Computed values

Task: estimate the r²SCAN+SOC result for electron transport in thortveitite-type Tm2Si2O7.
Answer: Seebeck coefficient S at T = 600 K and doping concentration 1e+18 cm⁻³ -494 μV K⁻¹, Seebeck coefficient S at T = 600 K and doping concentration 1e+19 cm⁻³ -299 μV K⁻¹ and Seebeck coefficient S at T = 600 K and doping concentration 1e+20 cm⁻³ -125 μV K⁻¹

Task: estimate the HSE06+SOC result for hole carriers in Ag2HgGeS4 [Pc].
Answer: Seebeck coefficient S at T = 600 K and doping concentration 1e+18 cm⁻³ 664 μV K⁻¹, Seebeck coefficient S at T = 600 K and doping concentration 1e+19 cm⁻³ 467 μV K⁻¹, Seebeck coefficient S at T = 600 K and doping concentration 1e+20 cm⁻³ 278 μV K⁻¹ and Seebeck coefficient S at T = 600 K and doping concentration 1e+21 cm⁻³ 122 μV K⁻¹

Q: What does r²SCAN+SOC give for hole carriers in BaPd2S4 [P21/m] (remark: The undoped crystal's own electrons and holes change the coefficient by 10 μV/K or more up to 10¹⁸ per cm³ at 900 K, and the second set's often at heavier doping and lower temperature too. Those values hang on the gap, and on giving electrons and holes the same relaxation time. r2SCAN usually makes a gap too narrow. HSE06 gives these bands a gap of 1.78 eV)?
A: The Seebeck coefficient S at T = 600 K and doping concentration 1e+18 cm⁻³ is 739 μV K⁻¹, the Seebeck coefficient S at T = 600 K and doping concentration 1e+19 cm⁻³ is 541 μV K⁻¹, the Seebeck coefficient S at T = 600 K and doping concentration 1e+20 cm⁻³ is 343 μV K⁻¹ and the Seebeck coefficient S at T = 600 K and doping concentration 1e+21 cm⁻³ is 151 μV K⁻¹.

Task: estimate the HSE06+SOC result for hole carriers in Ca3As2P [P-62m].
Answer: Seebeck coefficient S at T = 600 K and doping concentration 1e+18 cm⁻³ -55 μV K⁻¹, Seebeck coefficient S at T = 600 K and doping concentration 1e+19 cm⁻³ 290 μV K⁻¹, Seebeck coefficient S at T = 600 K and doping concentration 1e+20 cm⁻³ 150 μV K⁻¹ and Seebeck coefficient S at T = 600 K and doping concentration 1e+21 cm⁻³ 54 μV K⁻¹

Task: estimate the r²SCAN+SOC result for hole carriers in AuInSnSe3 [Cmcm] (remark: The undoped crystal's own electrons and holes change the coefficient by 10 μV/K or more up to 10¹⁹ per cm³ at 600 K and up to 10¹⁹ at 900 K, and the second set's often at heavier doping and lower temperature too. Those values hang on the gap, and on giving electrons and holes the same relaxation time. r2SCAN usually makes a gap too narrow. HSE06 gives these bands a gap of 0.63 eV).
Answer: Seebeck coefficient S at T = 600 K and doping concentration 1e+18 cm⁻³ 121 μV K⁻¹, Seebeck coefficient S at T = 600 K and doping concentration 1e+19 cm⁻³ 306 μV K⁻¹, Seebeck coefficient S at T = 600 K and doping concentration 1e+20 cm⁻³ 146 μV K⁻¹ and Seebeck coefficient S at T = 600 K and doping concentration 1e+21 cm⁻³ 36 μV K⁻¹

Q: What does HSE06+SOC give for electron transport in cubic perovskite RbHgF3 [Pm-3m]?
A: The Seebeck coefficient S at T = 600 K and doping concentration 1e+18 cm⁻³ is -458 μV K⁻¹, the Seebeck coefficient S at T = 600 K and doping concentration 1e+19 cm⁻³ is -264 μV K⁻¹ and the Seebeck coefficient S at T = 600 K and doping concentration 1e+20 cm⁻³ is -99 μV K⁻¹.

Q: What does r²SCAN+SOC give for electron transport in Ruddlesden-Popper Ba2SnO4 [I4/mmm]?
A: The Seebeck coefficient S at T = 600 K and doping concentration 1e+18 cm⁻³ is -467 μV K⁻¹, the Seebeck coefficient S at T = 600 K and doping concentration 1e+19 cm⁻³ is -273 μV K⁻¹ and the Seebeck coefficient S at T = 600 K and doping concentration 1e+20 cm⁻³ is -107 μV K⁻¹.

Task: estimate the HSE06+SOC result for electron transport in tetragonal CaTiO3.
Answer: Seebeck coefficient S at T = 600 K and doping concentration 1e+18 cm⁻³ -725 μV K⁻¹, Seebeck coefficient S at T = 600 K and doping concentration 1e+19 cm⁻³ -527 μV K⁻¹, Seebeck coefficient S at T = 600 K and doping concentration 1e+20 cm⁻³ -329 μV K⁻¹ and Seebeck coefficient S at T = 600 K and doping concentration 1e+21 cm⁻³ -141 μV K⁻¹

Task: estimate the r²SCAN+SOC result for electrons in C [R-3m] (remark: The undoped crystal's own electrons and holes change the coefficient by 10 μV/K or more up to 10²⁰ per cm³ at 300 K, up to 10²⁰ at 600 K and up to 10²⁰ at 900 K, and the second set's often at heavier doping and lower temperature too. Those values hang on the overlap, and on giving electrons and holes the same relaxation time. r2SCAN can close a real gap. HSE06 gives these bands no gap).
Answer: Seebeck coefficient S at T = 600 K and doping concentration 1e+18 cm⁻³ -5 μV K⁻¹, Seebeck coefficient S at T = 600 K and doping concentration 1e+19 cm⁻³ -11 μV K⁻¹ and Seebeck coefficient S at T = 600 K and doping concentration 1e+20 cm⁻³ -51 μV K⁻¹

Task: estimate the r²SCAN+SOC result for electrons in Sr4RhNbO8 [Cmmm].
Answer: Seebeck coefficient S at T = 600 K and doping concentration 1e+18 cm⁻³ -560 μV K⁻¹, Seebeck coefficient S at T = 600 K and doping concentration 1e+19 cm⁻³ -362 μV K⁻¹, Seebeck coefficient S at T = 600 K and doping concentration 1e+20 cm⁻³ -166 μV K⁻¹ and Seebeck coefficient S at T = 600 K and doping concentration 1e+21 cm⁻³ -32 μV K⁻¹

Task: estimate the HSE06+SOC result for electron transport in La3YZr4O14 [R-3m].
Answer: Seebeck coefficient S at T = 600 K and doping concentration 1e+18 cm⁻³ -558 μV K⁻¹, Seebeck coefficient S at T = 600 K and doping concentration 1e+19 cm⁻³ -361 μV K⁻¹, Seebeck coefficient S at T = 600 K and doping concentration 1e+20 cm⁻³ -177 μV K⁻¹ and Seebeck coefficient S at T = 600 K and doping concentration 1e+21 cm⁻³ -43 μV K⁻¹

Q: What does r²SCAN+SOC give for holes in BaYCuTeSe2 [Cmcm] (remark: The undoped crystal's own electrons and holes change the coefficient by 10 μV/K or more up to 10¹⁸ per cm³ at 900 K, and the second set's often at heavier doping and lower temperature too. Those values hang on the gap, and on giving electrons and holes the same relaxation time. r2SCAN usually makes a gap too narrow. HSE06 gives these bands a gap of 1.32 eV)?
A: The Seebeck coefficient S at T = 600 K and doping concentration 1e+18 cm⁻³ is 549 μV K⁻¹, the Seebeck coefficient S at T = 600 K and doping concentration 1e+19 cm⁻³ is 353 μV K⁻¹, the Seebeck coefficient S at T = 600 K and doping concentration 1e+20 cm⁻³ is 176 μV K⁻¹ and the Seebeck coefficient S at T = 600 K and doping concentration 1e+21 cm⁻³ is 60 μV K⁻¹.

Task: estimate the HSE06+SOC result for hole carriers in NaCu2NbS4 [Ama2].
Answer: Seebeck coefficient S at T = 600 K and doping concentration 1e+18 cm⁻³ 752 μV K⁻¹, Seebeck coefficient S at T = 600 K and doping concentration 1e+19 cm⁻³ 553 μV K⁻¹, Seebeck coefficient S at T = 600 K and doping concentration 1e+20 cm⁻³ 356 μV K⁻¹ and Seebeck coefficient S at T = 600 K and doping concentration 1e+21 cm⁻³ 165 μV K⁻¹

Task: estimate the r²SCAN+SOC result for hole carriers in Ca2AgScTe4 [P2/m] (remark: The undoped crystal's own electrons and holes change the coefficient by 10 μV/K or more up to 10¹⁹ per cm³ at 600 K and up to 10²⁰ at 900 K, and the second set's often at heavier doping and lower temperature too. Those values, of which some even have their sign reversed, hang on the gap, and on giving electrons and holes the same relaxation time. r2SCAN usually makes a gap too narrow. HSE06 gives these bands a gap of 0.77 eV).
Answer: Seebeck coefficient S at T = 600 K and doping concentration 1e+18 cm⁻³ 57 μV K⁻¹, Seebeck coefficient S at T = 600 K and doping concentration 1e+19 cm⁻³ 280 μV K⁻¹, Seebeck coefficient S at T = 600 K and doping concentration 1e+20 cm⁻³ 157 μV K⁻¹ and Seebeck coefficient S at T = 600 K and doping concentration 1e+21 cm⁻³ 71 μV K⁻¹

Task: estimate the r²SCAN+SOC result for hole carriers in 8H-SiC.
Answer: Seebeck coefficient S at T = 600 K and doping concentration 1e+20 cm⁻³ 301 μV K⁻¹ and Seebeck coefficient S at T = 600 K and doping concentration 1e+21 cm⁻³ 128 μV K⁻¹

Q: What does r²SCAN+SOC give for hole carriers in TmPdAs [Pnma] (remark: The undoped crystal's own electrons and holes change the coefficient by 10 μV/K or more up to 10¹⁹ per cm³ at 300 K, up to 10²⁰ at 600 K and up to 10²⁰ at 900 K, and the second set's often at heavier doping and lower temperature too. Those values, of which some even have their sign reversed, hang on the gap, and on giving electrons and holes the same relaxation time. r2SCAN usually makes a gap too narrow. In the DFT code and without spin-orbit coupling, HSE06 gives these bands no gap)?
A: The Seebeck coefficient S at T = 600 K and doping concentration 1e+18 cm⁻³ is -7 μV K⁻¹, the Seebeck coefficient S at T = 600 K and doping concentration 1e+19 cm⁻³ is 12 μV K⁻¹ and the Seebeck coefficient S at T = 600 K and doping concentration 1e+20 cm⁻³ is 73 μV K⁻¹.